According to HSE06, tetragonal Cs2CaH4 in I4/mmm has a calculated E_gap of 4.08 eV. At the HSE06+SOC level, electrons in the conduction band of monoclinic SrAlSiN3 in P2_1 shows a S (900 K, doping 1e+18 cm⁻³) of -749 μV/K, a S (900 K, doping 1e+19 cm⁻³) of -551 μV/K, a S (900 K, doping 1e+20 cm⁻³) of -355 μV/K and a S (900 K, doping 1e+21 cm⁻³) of -176 μV/K. According to r2SCAN, orthorhombic MoFe6Al5 in Immm has a calculated E_gap of 0.00 eV. At the r2SCAN level, tetragonal Y4ZrCu5 in P4/mmm shows a L* of 70, a colour parameter a* of 3, a b* value of 6 and a CIELAB chroma of 7. According to r2SCAN, tetragonal ordered Sr0.5Ca0.5F2 in I4_1/amd (calculated at 600 K) has a κL,a of 2.4 W/m-K, a b-direction phonon thermal conductivity kph of 2.4 W/m-K and a lattice thermal conductivity κl in the c direction of 2.6 W/m-K. At the r2SCAN level, Rb6KO4 in P63mc shows a Curie point temperature of 55 K, a mean-field critical temperature of 84 K, a Weiss constant θ of 83 K and an energy width of the spin-wave spectrum of 353 meV. According to r2SCAN, Li3Eu2NbN4 in C2/c has a spontaneous magnetization of 1.19 T. At the r2SCAN level, A-site-ordered perovskite LaMn3Cr4O12 shows a net spin moment of 0.00 μB/atom. According to r²SCAN+rVV10, cubic BaTaO3 in Pm-3m has a majority-minus-minority spin polarisation of the current of 0.00 %, a root mean square Fermi velocity of 7.45 10⁵ m/s, a smallest principal value of the plasma frequency tensor of 4.94 eV, a resistivity × mean free path (ρλ) of 15.0 10⁻¹⁶ Ω m², a minimum ρλ over the transport axes of 15.0 10⁻¹⁶ Ω m² and a worst-axis ρλ product of 15.0 10⁻¹⁶ Ω m². At the r2SCAN level, monoclinic Cu2ZrTeSeS in C2/m (calculated at 300 K) shows a κ_lat of 2.2 W/m-K, a lattice thermal conductivity without isotope scattering of 2.2 W/m-K, a lattice contribution to the thermal conductivity with 100 nm grains of 1.5 W/m-K, a lattice heat diffusivity of 1.3 mm²/s, a ρc_v of 1.68 MJ/(m³ K) and a heat-capacity-weighted phonon–phonon linewidth in per cent of frequency of 3.1. At the r2SCAN level, monoclinic Zn(IO3)2 in P2_1 (calculated at 600 K) shows a median MFP of heat-carrying phonons of 7.2 nm, a median group velocity vg of the heat carriers of 2.0 km s⁻¹ and a median lifetime of heat-carrying phonons of 3.2 ps. According to r²SCAN+rVV10, tetragonal EuBr2 in P4/n has a linear pressure coefficient of Eg of -111 meV/GPa, a calculated dE_g/d ln V of 3.25 eV, a calculated slope of the minimum direct gap vs. ln(V/V0) of 3.21 eV, a logarithmic volume derivative of the magnetic moment of 0.00 and a bulk modulus −V(∂P/∂V) of 29.2 GPa. At the r2SCAN level, monoclinic Na2UTe2O10 in C2/m shows a stiffness coefficient c44 of 60.3 GPa, a stiffness coefficient c55 of 23.0 GPa, a stiffness coefficient c66 of 13.2 GPa, a stiffness coefficient c15 of -6.1 GPa, a stiffness coefficient c25 of -4.1 GPa and a stiffness coefficient c35 of -13.5 GPa. At the r2SCAN level, monoclinic Sr2MgIr2 in C2/c shows a Sr 4d partial density of states at the Fermi level per eV per Sr atom of 0.31 and an Ir 5d partial density of states at the Fermi level per eV per Ir atom of 0.72. At the r2SCAN level, tetragonal MgCoSi in P4/nmm shows a hyperbolic window width of 0.00 eV and an average interband dielectric loss factor ε″ over the 800–2500 nm band of 22. According to r²SCAN+rVV10, rhombohedral V2CS2 in R-3m has an average interband dielectric loss factor ε″ over the 800–2500 nm band of 14. At the r2SCAN level, tetragonal TaNb4Mn4P4 in I4/m shows a density ρ of 8.32 g/cm3, a decomposition energy ΔEd (compound minus competing phases) of 15 meV atom⁻¹, a cohesive energy (E_coh) of 5.42 eV/atom and a N(EF) of 0.51 per eV per atom. At the optB86b-vdW level, orthorhombic TiAu4Al in Cmmm shows a DOS near EF (about ±0.2 eV) of 0.307 states/eV per atom. At the r²SCAN+rVV10 level, LiZn2ScS4 in Pmn21 shows an elastic shear modulus of 18 GPa and a Young's modulus of 50 GPa. At the r2SCAN level, monoclinic Ba6O3NF2 in C2/m shows a stiffness coefficient c46 of 7.1 GPa. At the r2SCAN level, tetragonal MnZn2CoSe4 in P-42m (uniaxially strained by +1.5% along [001], zero transverse strain) shows a lowest q = 0 optical phonon frequency ν_opt (minus sign if imaginary) of 65.16 cm⁻¹. According to r²SCAN+rVV10, triclinic C8H22I6N2 in P-1 has a principal component of the electric field gradient at the nitrogen site of 0.85 ×10²¹ V/m², an asymmetry parameter of the electric field gradient at N of 0.16, a N quadrupolar coupling constant CQ (absolute value) of 0.421 MHz and a highest N NQR frequency of 0.333 MHz. At the HSE06 level, Vac(V) in tetragonal Ta9VO25 in I-4 (remark: further charges may be stable) shows a charge-state transition level (+3/+2) referenced to the VBM of 0.91 eV, a charge-state transition level (+3/+2) under the CBM of 3.13 eV, a charge-state transition level (+2/+1) referenced to the VBM of 1.99 eV, a charge-state transition level (+2/+1) under the CBM of 2.05 eV, a charge-state transition level (+1/-1) referenced to the VBM of 2.19 eV and a charge-state transition level (+1/-1) under the CBM of 1.86 eV. According to HSE06, tetragonal Ba2CaRuSe6 in I4/m (remark: doubtful) has a calculated minimum direct band gap of 1.289 eV. According to HSE06, CoCu2Al4 in R-3m has a calculated E_gap of 0.00 eV. At the r²SCAN+rVV10 level, orthorhombic Ca3As4 in Fdd2 shows a one-dimensional r.m.s. amplitude of vibration of calcium atoms at 0 K of 0.053 Å and a one-dimensional r.m.s. amplitude of vibration of arsenic atoms at 0 K of 0.045 Å. According to r2SCAN, monoclinic Au7Zn2Ga2 in C2/m has an Au 5d partial density of states at the Fermi level per eV per Au atom of 0.084, a Zn 3d partial density of states at the Fermi level per eV per Zn atom of 0.005, a Ga 4s partial density of states at the Fermi level per eV per Ga atom of 0.057 and a Ga 4p partial density of states at the Fermi level per eV per Ga atom of 0.43. According to PBEsol, trigonal Au3Ag4Co2In3 in P3m1 has a V/N of 17.0 Å3/atom. At the r2SCAN level, Ac(OH)2Br in P21/m shows an E_hull of 0.0 meV atom⁻¹, a cohesive energy (E_coh) of 4.78 eV/atom, a density ρ of 6.10 g/cm3 and a formation enthalpy with spin-orbit coupling of -2.243 eV/atom. At the r2SCAN level, KCaBO3 in P63/mmc shows a hole effective mass mh* in the (001) plane of 1.3 mₑ and a hole effective mass along the c axis of 11 mₑ. According to DD-RSH-CAM, V(Ag) in monoclinic AgBi2Se3Cl in P2_1/m has a charge-state transition level (+1/-1) referenced to the VBM of 0.20 eV and a charge-state transition level (+1/-1) under the CBM of 0.97 eV. At the r2SCAN level, Ca2Pt5Cu2In in P4/mbm shows a principal component of the electric field gradient at the calcium site of -1.19 ×10²¹ V/m², an asymmetry parameter of the electric field gradient at Ca of 0.87, a Ca quadrupolar coupling constant CQ (absolute value) of 1.17 MHz, a highest Ca NQR frequency of 0.231 MHz, a principal component of the electric field gradient at the copper site of -5.53 ×10²¹ V/m² and an asymmetry parameter of the electric field gradient at Cu of 0.33.